{"compound": "TcO3F", "space_group": "P2_1/c", "system": "n-type conduction", "method": "HSE06 with spin–orbit coupling", "Seebeck coefficient at 300 K (doping 1e+18 per cm³) [μV/K]": -702, "Seebeck coefficient at 300 K (doping 1e+19 per cm³) [μV/K]": -504, "Seebeck coefficient at 300 K (doping 1e+20 per cm³) [μV/K]": -308, "Seebeck coefficient at 300 K (doping 1e+21 per cm³) [μV/K]": -132}
{"compound": "AgPtAsS2", "space_group": "Cmc2_1", "system": "holes in the valence band", "method": "HSE06 with spin–orbit coupling", "Seebeck coefficient at 300 K (doping 1e+18 per cm³) [μV/K]": 430, "Seebeck coefficient at 300 K (doping 1e+19 per cm³) [μV/K]": 237, "Seebeck coefficient at 300 K (doping 1e+20 per cm³) [μV/K]": 81, "Seebeck coefficient at 300 K (doping 1e+21 per cm³) [μV/K]": 35}
{"compound": "Sr3Ga4O9", "space_group": "P-1", "system": "electrons", "method": "r2SCAN with spin–orbit coupling", "Seebeck coefficient at 300 K (doping 1e+18 per cm³) [μV/K]": -370, "Seebeck coefficient at 300 K (doping 1e+19 per cm³) [μV/K]": -183, "Seebeck coefficient at 300 K (doping 1e+20 per cm³) [μV/K]": -54}
{"compound": "AgCuIn2Se4", "space_group": "I-42m", "system": "n-type conduction", "method": "r2SCAN with spin–orbit coupling", "remark": "The undoped crystal's own electrons and holes change the coefficient by 10 μV/K or more up to 10¹⁸ per cm³ at 300 K, up to 10¹⁹ at 600 K and up to 10¹⁹ at 900 K, and the second set's often at heavier doping and lower temperature too. Those values hang on the gap, and on giving electrons and holes the same relaxation time. r2SCAN usually makes a gap too narrow. HSE06 gives these bands a gap of 0.59 eV", "Seebeck coefficient at 300 K (doping 1e+18 per cm³) [μV/K]": -86, "Seebeck coefficient at 300 K (doping 1e+19 per cm³) [μV/K]": -50}
{"compound": "ordered Mg0.25Cd0.75Se", "space_group": "P-43m", "system": "holes in the valence band", "method": "r2SCAN with spin–orbit coupling", "Seebeck coefficient at 300 K (doping 1e+18 per cm³) [μV/K]": 539, "Seebeck coefficient at 300 K (doping 1e+19 per cm³) [μV/K]": 343, "Seebeck coefficient at 300 K (doping 1e+20 per cm³) [μV/K]": 162, "Seebeck coefficient at 300 K (doping 1e+21 per cm³) [μV/K]": 55}
{"compound": "Ca3SiO4Br2", "space_group": "P-1", "system": "n-type conduction", "method": "r2SCAN with spin–orbit coupling", "Seebeck coefficient at 300 K (doping 1e+18 per cm³) [μV/K]": -378, "Seebeck coefficient at 300 K (doping 1e+19 per cm³) [μV/K]": -190, "Seebeck coefficient at 300 K (doping 1e+20 per cm³) [μV/K]": -59}
{"compound": "BaHf(PO4)2", "space_group": "P-3m1", "system": "n-type conduction", "method": "r2SCAN with spin–orbit coupling", "Seebeck coefficient at 300 K (doping 1e+18 per cm³) [μV/K]": -469, "Seebeck coefficient at 300 K (doping 1e+19 per cm³) [μV/K]": -275, "Seebeck coefficient at 300 K (doping 1e+20 per cm³) [μV/K]": -110, "Seebeck coefficient at 300 K (doping 1e+21 per cm³) [μV/K]": -23}
{"compound": "TeSe2", "space_group": "R-3m", "system": "holes in the valence band", "method": "r2SCAN with spin–orbit coupling", "remark": "The undoped crystal's own electrons and holes change the coefficient by 10 μV/K or more up to 10¹⁹ per cm³ at 300 K, up to 10²⁰ at 600 K and up to 10²⁰ at 900 K, and the second set's often at heavier doping and lower temperature too. Those values, of which some even have their sign reversed, hang on the gap, and on giving electrons and holes the same relaxation time. r2SCAN usually makes a gap too narrow. HSE06 gives these bands a gap of 0.32 eV", "Seebeck coefficient at 300 K (doping 1e+18 per cm³) [μV/K]": 172, "Seebeck coefficient at 300 K (doping 1e+19 per cm³) [μV/K]": 376, "Seebeck coefficient at 300 K (doping 1e+20 per cm³) [μV/K]": 191, "Seebeck coefficient at 300 K (doping 1e+21 per cm³) [μV/K]": 44}
{"compound": "Hf3SiO8", "space_group": "I-42m", "system": "holes", "method": "r2SCAN with spin–orbit coupling", "Seebeck coefficient at 300 K (doping 1e+18 per cm³) [μV/K]": 716, "Seebeck coefficient at 300 K (doping 1e+19 per cm³) [μV/K]": 518, "Seebeck coefficient at 300 K (doping 1e+20 per cm³) [μV/K]": 325, "Seebeck coefficient at 300 K (doping 1e+21 per cm³) [μV/K]": 165}
{"compound": "alpha-ZnP2O6", "system": "holes in the valence band", "method": "r2SCAN with spin–orbit coupling", "Seebeck coefficient at 300 K (doping 1e+18 per cm³) [μV/K]": 760, "Seebeck coefficient at 300 K (doping 1e+19 per cm³) [μV/K]": 562, "Seebeck coefficient at 300 K (doping 1e+20 per cm³) [μV/K]": 366, "Seebeck coefficient at 300 K (doping 1e+21 per cm³) [μV/K]": 186}
{"compound": "LaBiOSe2", "space_group": "P4/nmm", "system": "n-type conduction", "method": "r2SCAN with spin–orbit coupling", "remark": "The undoped crystal's own electrons and holes change the coefficient by 10 μV/K or more up to 10¹⁹ per cm³ at 600 K and up to 10¹⁹ at 900 K, and the second set's often at heavier doping and lower temperature too. Those values hang on the gap, and on giving electrons and holes the same relaxation time. r2SCAN usually makes a gap too narrow. HSE06 gives these bands a gap of 0.44 eV", "Seebeck coefficient at 300 K (doping 1e+18 per cm³) [μV/K]": -436, "Seebeck coefficient at 300 K (doping 1e+19 per cm³) [μV/K]": -240, "Seebeck coefficient at 300 K (doping 1e+20 per cm³) [μV/K]": -69, "Seebeck coefficient at 300 K (doping 1e+21 per cm³) [μV/K]": -21}
{"compound": "ZrGeTeSe3", "space_group": "Cmc2_1", "system": "n-type conduction", "method": "r2SCAN with spin–orbit coupling", "remark": "The undoped crystal's own electrons and holes change the coefficient by 10 μV/K or more up to 10¹⁸ per cm³ at 600 K and up to 10¹⁹ at 900 K, and the second set's often at heavier doping and lower temperature too. Those values hang on the gap, and on giving electrons and holes the same relaxation time. r2SCAN usually makes a gap too narrow. HSE06 gives these bands a gap of 0.86 eV", "Seebeck coefficient at 300 K (doping 1e+18 per cm³) [μV/K]": -491, "Seebeck coefficient at 300 K (doping 1e+19 per cm³) [μV/K]": -296, "Seebeck coefficient at 300 K (doping 1e+20 per cm³) [μV/K]": -133, "Seebeck coefficient at 300 K (doping 1e+21 per cm³) [μV/K]": -31}
{"compound": "CuP4N7", "space_group": "Pmn2_1", "system": "n-type conduction", "method": "r2SCAN with spin–orbit coupling", "Seebeck coefficient at 300 K (doping 1e+18 per cm³) [μV/K]": -675, "Seebeck coefficient at 300 K (doping 1e+19 per cm³) [μV/K]": -477, "Seebeck coefficient at 300 K (doping 1e+20 per cm³) [μV/K]": -284, "Seebeck coefficient at 300 K (doping 1e+21 per cm³) [μV/K]": -116}
{"compound": "Tm2Si2O7", "space_group": "C2/m", "system": "n-type conduction", "method": "r2SCAN with spin–orbit coupling", "Seebeck coefficient at 300 K (doping 1e+18 per cm³) [μV/K]": -404, "Seebeck coefficient at 300 K (doping 1e+19 per cm³) [μV/K]": -213, "Seebeck coefficient at 300 K (doping 1e+20 per cm³) [μV/K]": -69}
{"compound": "gamma-Ca2SiO4", "space_group": "Pnma", "system": "holes", "method": "HSE06 with spin–orbit coupling", "Seebeck coefficient at 300 K (doping 1e+18 per cm³) [μV/K]": 713, "Seebeck coefficient at 300 K (doping 1e+19 per cm³) [μV/K]": 515, "Seebeck coefficient at 300 K (doping 1e+20 per cm³) [μV/K]": 317, "Seebeck coefficient at 300 K (doping 1e+21 per cm³) [μV/K]": 126}
{"compound": "Bi2Pt2O7 pyrochlore", "system": "n-type conduction", "method": "r2SCAN with spin–orbit coupling", "remark": "The undoped crystal's own electrons and holes change the coefficient by 10 μV/K or more up to 10¹⁸ per cm³ at 600 K and up to 10²⁰ at 900 K, and the second set's often at heavier doping and lower temperature too. Those values, of which some even have their sign reversed, hang on the gap, and on giving electrons and holes the same relaxation time. r2SCAN usually makes a gap too narrow. HSE06 gives these bands a gap of 1.83 eV", "Seebeck coefficient at 300 K (doping 1e+18 per cm³) [μV/K]": -747, "Seebeck coefficient at 300 K (doping 1e+19 per cm³) [μV/K]": -549, "Seebeck coefficient at 300 K (doping 1e+20 per cm³) [μV/K]": -353, "Seebeck coefficient at 300 K (doping 1e+21 per cm³) [μV/K]": -171}